crystal & space group & functional & B$_0$ [GPa] \\
\hline
LaYAgAl & No. 99 & r2SCAN meta-GGA & 59 \\